formula & symmetry & functional & ΔE$_f$ [eV per atom] \\
\hline
Ca$_2$Pt$_4$Al$_3$ & #64 & r²SCAN & -1.1 \\
BaYAlO$_4$ & #107 & r²SCAN & -3.4 \\
KRbCu$_2$ZrTe$_4$ & #3 & SG4 & -0.7 \\
Cu$_3$Nb$_2$N$_3$S & #1 & r2SCAN+rVV10 & -0.7 \\
NbMn$_4$In & #216 & HSE06 & 0.1 \\
Ni4Au3In3 & P2/m & HSE06 & -0.1 \\
cubic perovskite TlMnCl$_3$ & #221 & r2SCAN+D4 & -1.5 \\
Zn3ScN3 & P63/mmc & r²SCAN & -0.7 \\